| formula | symmetry | case | functional | remark | result |
|---|---|---|---|---|---|
| LaPdSb | P63/mmc | electrons | r²SCAN with spin–orbit coupling | The undoped crystal's own electrons and holes change the coefficient by 10 μV/K or more up to 10²¹ per cm³ at 300 K, up to 10²¹ at 600 K and up to 10²¹ at 900 K, and the second set's often at heavier doping and lower temperature too. Those values, of which some even have their sign reversed, hang on the overlap, and on giving electrons and holes the same relaxation time | thermoelectric power at 600 K and a carrier density of 1e+18 cm⁻³ -6 μV K⁻¹; thermoelectric power at 600 K and a carrier density of 1e+20 cm⁻³ -19 μV K⁻¹; thermoelectric power at 600 K and a carrier density of 1e+21 cm⁻³ -90 μV K⁻¹ |
| Y5RuAl4 | P4/mmm | on the lattice of Sc5RuAl4 | HSE06 hybrid DFT | - | calculated bandgap 0.00 eV |
| Ge3Si3C2 | Pmm2 | at 3 GPa | r2SCAN meta-GGA | - | lowest zone-centre optic mode frequency (negative when imaginary) 93.30 cm-1 |
| Ir₂NiSe₄ | C2/m | - | BEEF-vdW | - | average volume per atom 19.0 A^3/atom |
| AuDyGe | P6₃mc | - | r2SCAN meta-GGA | - | density of states at the Fermi energy 0.12 per eV per atom |
| Ba2Zn2SnSi | P-6m2 | - | r2SCAN meta-GGA | - | mean Bader basin volume V_Bader of Ba 29.3 Å3; mean Bader basin volume V_Bader of Zn 22.9 Å3; mean Bader basin volume V_Bader of Sn 38.2 Å3; mean Bader basin volume V_Bader of Si 33.8 Å3 |
| elemental rubidium | I4/mmm | - | r2SCAN meta-GGA | - | average Bader charge of Rb 0.00 e |
| rock-salt YN | Fm-3m | +1.2% shear strain between [001] and [110] | HSE06 hybrid DFT | - | lowest zone-centre optic mode frequency (negative when imaginary) 201.9 cm-1 |
| AgYSrSe₃ | C2/m | neutral interstitial Ar, cell size N_atoms = 36 | HSE06 hybrid DFT | - | maximum atomic displacement in the host lattice 1.637 angstrom |
| Cd₃HgSTe₃ | R3m | - | DFT (PBEsol) | - | lowest zone-centre optic mode frequency (negative when imaginary) 20.00 cm-1 |
| Fm3̄m Al(111) covered by Cmc2₁ Si₂N₂O(100) | - | - | r²SCAN+rVV10 | an idealized interface; this method failed its lab check | static (relaxed-ion) inverse interfacial capacitance -1.1 m²/F; relaxed-ion interfacial contribution to the equivalent oxide thickness -0.4 angstrom |
| CrSi | P213 | - | r2SCAN meta-GGA | - | plasma energy ħω_p 1.99 eV; RMS Fermi velocity 2.22 ×10⁵ m/s; degree of spin polarization of the current -15 % |
| scheelite yttrium orthoniobate | - | substitutional Bi on the Nb site, doped with 25% bismuth | HSE06 hybrid DFT | doubtful: the cells may differ in a second way, such as a distortion that only some of them made, so their differences needn't come from the stated change | c-axis length 11.02 angstrom; average distance from the dopant site to its 4 nearest neighbors 1.999 angstrom; change in cell volume per atom 1.192 % |
| CsAcC₂O₆ | C2/c | - | r2SCAN meta-GGA | - | stiffness coefficient c11 85.2 GPa; stiffness coefficient c12 74.3 GPa; stiffness coefficient c13 21.4 GPa; stiffness coefficient c22 92.9 GPa; stiffness coefficient c23 14.1 GPa; stiffness coefficient c33 58.6 GPa |
| C₈H₈CaO₈ | P1̄ | - | r²SCAN+rVV10 | - | density-of-states mass of conduction electrons 1.9 m_0; N_C (300 K) 6.8e+19 cm^-3; CB1–CB2 separation 0.10 eV; valence-band density-of-states effective mass 21 m_0; valence band effective density of states N_v at room temperature 2.4e+21 cm^-3; energy separation between the two highest valence bands 0.13 eV |
| Mo3Te2S4 | P3m1 | holes | HSE06 with spin–orbit coupling | - | thermoelectric power at 600 K and a carrier density of 1e+18 cm⁻³ -2 μV K⁻¹; thermoelectric power at 600 K and a carrier density of 1e+19 cm⁻³ -2 μV K⁻¹; thermoelectric power at 600 K and a carrier density of 1e+20 cm⁻³ -1 μV K⁻¹; thermoelectric power at 600 K and a carrier density of 1e+21 cm⁻³ 14 μV K⁻¹ |
| AgYOTe | P4/nmm | holes | r²SCAN with spin–orbit coupling | - | thermoelectric power at 600 K and a carrier density of 1e+18 cm⁻³ 635 μV K⁻¹; thermoelectric power at 600 K and a carrier density of 1e+19 cm⁻³ 441 μV K⁻¹; thermoelectric power at 600 K and a carrier density of 1e+20 cm⁻³ 268 μV K⁻¹; thermoelectric power at 600 K and a carrier density of 1e+21 cm⁻³ 119 μV K⁻¹ |
| BaGa2Sb2 | Pnma | - | r²SCAN+rVV10 shifted to the HSE06 gap | - | static refractive index n(0) 4.19; ion-clamped dielectric constant 17.6; real part of the complex refractive index at 589 nm 4.87; Δn (long-wavelength limit) 0.204; birefringence at 589 nm 0.445; direct absorption edge (α = 1 μm⁻¹) 0.52 eV |
| a-Be₀.₉Hf₀.₁O₁.₁/GaN | - | - | r²SCAN with hybrid band edges | a learned potential made the glass | valence band discontinuity ΔE_v (positive if higher in GaN) 1.853 eV |
| niobium oxide trifluoride | P4̄2₁m | - | r²SCAN+rVV10 | - | energy separation between the two highest valence bands 0.00 eV |
| CuLiBaSi | R3m | at the lattice parameters of BaPdCuSi | WC | - | mean density of states in a window of roughly ±0.2 eV centred on E_F 0.430 states/eV per atom; average Fermi velocity 4.547 10⁵ m/s |
| gold dioxide | P4₂/mnm | - | r²SCAN+rVV10 | - | bulk modulus K 198 GPa |
| Ra2MnWO6 | Fm-3m | - | r²SCAN+U | - | formation energy relative to the convex hull 0.0 meV atom⁻¹; volumetric mass density 9.02 g/cm3 |
| CrSb₂S₆ | C2/m | - | r²SCAN+rVV10 | - | mean phonon frequency ⟨ω⟩ for Cr atoms 234 cm-1; mean phonon frequency ⟨ω⟩ for Sb atoms 135 cm-1; mean phonon frequency ⟨ω⟩ for S atoms 230 cm-1 |
| Zn₂AuMgSr | Imm2 | - | r2SCAN meta-GGA | - | V_zz at the Sr nucleus 3.95 ×10²¹ V/m²; EFG asymmetry (Sr) 0.06; absolute value of eQV_zz/h at the strontium nucleus 29.1 MHz; highest-frequency Sr NQR line 4.85 MHz; V_zz at the Mg nucleus 0.48 ×10²¹ V/m²; EFG asymmetry (Mg) 0.87 |
| Rb3BiU3Se8 | R-3m | - | r²SCAN+rVV10 | - | d_NN(U–Se) 2.91 angstrom; d_NN(Bi–Se) 2.96 angstrom; d_NN(Rb–Se) 3.43 angstrom |
| GaGeS | R3̄m | electrons | r²SCAN with spin–orbit coupling | The undoped crystal's own electrons and holes change the coefficient by 10 μV/K or more up to 10¹⁸ per cm³ at 600 K and up to 10¹⁹ at 900 K, and the second set's often at heavier doping and lower temperature too. Those values hang on the gap, and on giving electrons and holes the same relaxation time. r2SCAN usually makes a gap too narrow. HSE06 gives these bands a gap of 0.67 eV | maximum power factor divided by relaxation time at room temperature with a Seebeck coefficient magnitude of at least 100 μV/K 1.6 ×10¹⁰ W/(m K² s); maximum power factor divided by relaxation time at 600 K with a Seebeck coefficient magnitude of at least 100 μV/K 4.6 ×10¹⁰ W/(m K² s) |
| Co₄TiSi₂ | P4₂/mnm | - | r2SCAN meta-GGA | - | formation enthalpy -0.38 eV/atom |
| GaMnFe₂ | P4/mmm | - | r2SCAN meta-GGA | - | intensity reflection coefficient at 450 nm 56 %; intensity reflection coefficient at 550 nm 59 %; intensity reflection coefficient at 633 nm 60 %; intensity reflection coefficient at 650 nm 61 % |
| Zn₂CuSr | R3̄m | - | r2SCAN meta-GGA | - | V_zz at the Sr nucleus -5.99 ×10²¹ V/m²; EFG asymmetry (Sr) 0.00; absolute value of eQV_zz/h at the strontium nucleus 44.2 MHz; highest-frequency Sr NQR line 7.36 MHz; V_zz at the Cu nucleus 3.43 ×10²¹ V/m²; EFG asymmetry (Cu) 0.00 |
| MnHf₂Si₂ | P4/mbm | - | r2SCAN meta-GGA | - | formation enthalpy -0.72 eV/atom |
| delta′-SrSiO3 | P21/c | O vacancy, site 4e at 0.4 0.63 0.55 | HSE06 hybrid DFT | further charges may be stable | transition level ε(2+/0) measured from the VBM 3.59 eV; transition level ε(2+/0) measured down from the CBM 2.92 eV |